Calculated properties

At the PBE+D3(BJ) level, a nanosheet of indium selenide (InSe) (R3m, rhombohedral) (1 layer) shows a cleavage energy Ecl of 0.31 J m⁻².

At the PBE+D3(BJ) level, a sheet of TiS2 (P-3m1) (4 layers) shows a cleavage energy Ecl of 0.57 J m⁻².